Calculated properties

| Formula | Space group | Theory | Remark | Net moment [μB per formula unit] |
|---|---|---|---|---|
| TbAg4Cd | F-43m | r²SCAN | 4f moments left out | 0.00 |
| VFe14Al | Cmmm | r²SCAN | - | 33.67 |
| vanadium disulfide | Pa-3 | PBEsol+SOC | another spin order may be lower | 3.00 |
| Y2Zn2O5 | Pna21 | r²SCAN | - | 0.00 |
| Cs2LiBiF6 | Fm-3m | r²SCAN | - | 0.00 |
| Li7Pd2 | P-3m1 | r²SCAN | - | 0.00 |
| Co2Ni3Cu | P4/mmm | HSE06 | - | 5.91 |
| Bi3O2Se3 | I4/mmm | r²SCAN+D4 | - | 0.00 |
| MnIr2Al3 | P4/mmm | vdW-DF-cx | other calculations of this phase find no net moment | 1.57 |
| Pb2UO5 | Pbcn | HSE06+D3 | - | 0.00 |
| Pb31FeSe32 | Fmm2 | r²SCAN+rVV10 | - | 0.00 |
| La2Al4O9 | Pbam | r²SCAN | - | 0.00 |
| Fe4SnSi3 | R3 | PBE | another spin order may be lower | 4.10 |
| Ca2MnIn2As2Te2 | P63/mmc | r²SCAN+rVV10 | - | 0.00 |
| Ti2V4O9 | P-3c1 | r²SCAN | - | 0.00 |
| Ca3NF3 | Pm-3m | r²SCAN+rVV10 | - | 0.00 |
| CoBe | Pm-3m | r²SCAN | - | 0.5 |
| ScOs2Si2 | I4/mmm | r²SCAN | - | 0.00 |
| YBO3 | Pnma | r²SCAN | - | 0.00 |
| TaMn2Ga | P4/mmm | HSE06 | - | 5.15 |
| Th6O6Te5Cl2 | I4mm | r²SCAN+rVV10 | - | 0.00 |
| Rb2IrF6 | P-3m1 | r²SCAN | - | 0.00 |
| Ca5MgWO6F6 | P1 | r²SCAN | - | 0.00 |
| MgCd2CuO4 | R3m | PBEsol | another spin order may be lower | 0.69 |
| MoFe2GaN | P4/mmm | LDA | - | 3.45 |
| La7Ni4B9 | C2/m | PBE | - | 0.02 |
| TaFeSi | P-62m | r²SCAN | - | 0.00 |
| Fe2Co3Pd | P4mm | GAM | another spin order may be lower | 11.84 |
| Hf4Ti2TlPbB10 | P3m1 | r²SCAN | - | 0.00 |
| Ti4VSi2B | I4/mcm | r²SCAN | - | 0.00 |
| wurtzite-stannite Cu2MgSiSe4 | - | r²SCAN | - | 0.00 |
| Fe6NiGa | Fm-3m | r²SCAN | - | 16.79 |